Within r²SCAN, hexagonal Sc6FeAs2 (P-62m, no. 189) is found to have an interband ε2 averaged over 800–2500 nm of 29.
Within Slack's formula on r2SCAN+D3's elastic constants, trigonal PoSe2 (P-3m1, no. 164) is found to have a phonon thermal conductivity at T = 300 K (Slack model) of 3.6 W/mK.
monoclinic C4H6Se4 (P2_1/c, no. 14) was studied in mTASK, where its calculated bandgap equals 0.00 eV.
β-AlF3 was studied in r²SCAN, where its Al 3p PDOS per atom integrated over occupied states equals 0.5, its DOS-weighted average of E − E_VBM over occupied Al 3p states equals -3.56 eV, its F 2p PDOS per atom integrated over occupied states equals 5.7 and its DOS-weighted average of E − E_VBM over occupied F 2p states equals -1.98 eV.
Li4Zn(PO4)2 (P21/c) was studied in Boltzmann equation in r2SCAN+U, where its relative contribution of phonon coherences to the lattice thermal conductivity at 300 K (BTE, r2SCAN+U) equals 8.00 % and its average frequency-normalised phonon broadening at 300 K at the r2SCAN+U level equals 2.0 %.
Within r²SCAN, orthorhombic Ti3Cu2Zn3 (Immm, no. 71) is found to have a single-crystal elastic constant C11 of 173 GPa, a single-crystal elastic constant C12 of 90.2 GPa, a single-crystal elastic constant C13 of 113 GPa, a single-crystal elastic constant C22 of 179 GPa, a single-crystal elastic constant C23 of 96.8 GPa and a single-crystal elastic constant C33 of 170 GPa.
Within r²SCAN, Mg3In12Bi (P4/mmm) is found to have a real part of the dielectric function at 633 nm of -42 and an imaginary part of the relative permittivity at 633 nm of 17.
orthorhombic CuInSeS (I2_12_12_1, no. 24) (1/1 superlattice) was studied in PBEsol, where its cell volume per atom equals 22.4 A^3/atom.
tetragonal Rb4HfS4 (I-42m, no. 121) was studied in G0W0+BSE, where its binding energy of the lowest zero-momentum exciton equals 1.151 eV, its optical gap (lowest bright exciton) equals 3.445 eV and its 589 nm refractive index with excitonic contributions included equals 1.762.
monoclinic TbMgB5O10 (P2_1/c, no. 14) was studied in HSE06 (remark: 4f levels left out), where its calculated bandgap equals 8.04 eV.
Within vdW-DF, BaAgAlGa2 (Imm2) (remark: doubtful: it includes the strain energy of another functional's geometry) is found to have an E_f of -0.38 eV atom⁻¹.
cubic H (Pa-3, no. 205) (at 1 gigapascals) was studied in GW (G₀W₀@r2SCAN), where its calculated bandgap equals 14.44 eV. Experimentally, H2 (solid, P63/mmc) at ambient pressure has an optical gap of 11.1 eV (solid hydrogen, absorption edge, approximate).